[DFT (PBEsol)] Ga2CuLiSe2S2 (space group #5): bulk modulus = 59 GPa
[r2SCAN+rVV10] rock salt InTe, non-spin-polarized: bulk modulus = 50 GPa; vs experiment: InTe (6-coordinate, Fm-3m): bulk modulus = 69.7 GPa